First-principles data

CdBr2 (space group P63mc); r2SCAN+rVV10; mean atoms-in-molecules (AIM) charge on Cd: 1.08 e; mean atoms-in-molecules (AIM) charge on Br: -0.54 e
Ba2AuHfSe5 (space group No. 36); r2SCAN+rVV10; mean atoms-in-molecules (AIM) charge on Ba: 1.44 e; mean atoms-in-molecules (AIM) charge on Au: -0.04 e; mean atoms-in-molecules (AIM) charge on Hf: 2.11 e; mean atoms-in-molecules (AIM) charge on Se: -0.99 e